{"formula": "triclinic Co₃Ni₂Ir₆", "sg": "P1̄", "xc": "DFT (r2SCAN)", "Co–Ir nearest-neighbor distance [Å]": 2.53, "Ni–Ir nearest-neighbor distance [Å]": 2.56, "dNN(Co–Co) [Å]": 2.60, "dNN(Ir–Ir) [Å]": 2.61}
{"formula": "rhombohedral Ni₂Se₃", "sg": "R3̄c", "xc": "DFT (r2SCAN)", "Ni–Se nearest-neighbor distance [Å]": 2.40}
{"formula": "trigonal Rb₃CaGe₂Cl₉", "sg": "P3̄m1", "xc": "r2SCAN+rVV10", "Ge–Cl nearest-neighbor distance [Å]": 2.60, "Ca–Cl nearest-neighbor distance [Å]": 2.66, "Rb–Cl nearest-neighbor distance [Å]": 3.69}
{"formula": "rhombohedral Cs₂MnInCl₆", "sg": "R3̄m", "xc": "r2SCAN+U+rVV10", "Mn–Cl nearest-neighbor distance [Å]": 2.40, "In–Cl nearest-neighbor distance [Å]": 2.55, "Cs–Cl nearest-neighbor distance [Å]": 3.53}
{"formula": "γ-GaSe", "sg": "R3m", "xc": "r2SCAN+rVV10", "dNN(Ga–Ga) [Å]": 2.43, "Ga–Se nearest-neighbor distance [Å]": 2.46}
{"formula": "Y2MgPt4Zn3", "sg": "P-4m2", "xc": "DFT (r2SCAN)", "Pt–Zn nearest-neighbor distance [Å]": 2.46, "Mg–Pt nearest-neighbor distance [Å]": 2.63, "Y–Zn nearest-neighbor distance [Å]": 3.09}
{"formula": "triclinic RbRhAs₂O₇", "sg": "P1̄", "xc": "DFT (r2SCAN)", "As–O nearest-neighbor distance [Å]": 1.67, "Rh–O nearest-neighbor distance [Å]": 2.01, "Rb–O nearest-neighbor distance [Å]": 2.81}
{"formula": "CaLaMg2Ag4", "sg": "R-3m", "xc": "DFT (r2SCAN)", "Mg–Ag nearest-neighbor distance [Å]": 2.92, "Ca–Ag nearest-neighbor distance [Å]": 3.02, "La–Ag nearest-neighbor distance [Å]": 3.12}
{"formula": "BaHfSe3", "sg": "C2221", "xc": "r2SCAN+rVV10", "Hf–Se nearest-neighbor distance [Å]": 2.62, "Ba–Se nearest-neighbor distance [Å]": 3.57}
{"formula": "orthorhombic Tl₃TaSe₂S₂", "sg": "Fmm2", "xc": "r2SCAN+rVV10", "Ta–S nearest-neighbor distance [Å]": 2.26, "Ta–Se nearest-neighbor distance [Å]": 2.41, "Tl–S nearest-neighbor distance [Å]": 3.09}
{"formula": "Pa2O4Se", "sg": "R-3m", "xc": "DFT (r2SCAN)", "Pa–O nearest-neighbor distance [Å]": 2.20, "O–Se nearest-neighbor distance [Å]": 3.09}
{"formula": "Ca2Zn2Ga", "sg": "C2/c", "xc": "DFT (r2SCAN)", "dNN(Zn–Zn) [Å]": 2.57, "Zn–Ga nearest-neighbor distance [Å]": 2.62, "Ca–Zn nearest-neighbor distance [Å]": 3.06}
{"formula": "orthorhombic ZnAs", "sg": "Pbca", "xc": "DFT (r2SCAN)", "dNN(As–As) [Å]": 2.43, "Zn–As nearest-neighbor distance [Å]": 2.47}
{"formula": "orthorhombic Ba₂BN₂H", "sg": "Pnma", "xc": "DFT (r2SCAN)", "B–N nearest-neighbor distance [Å]": 1.34, "Ba–H nearest-neighbor distance [Å]": 2.66}
{"formula": "monoclinic CaZn₂Ga₄", "sg": "C2/m", "xc": "DFT (r2SCAN)", "dNN(Zn–Zn) [Å]": 2.42, "dNN(Ga–Ga) [Å]": 2.54, "Ca–Ga nearest-neighbor distance [Å]": 3.14}
{"formula": "orthorhombic Na₄Ba₃P₄", "sg": "Immm", "xc": "r2SCAN+rVV10", "dNN(P–P) [Å]": 2.27, "Na–P nearest-neighbor distance [Å]": 2.88, "Ba–P nearest-neighbor distance [Å]": 3.29}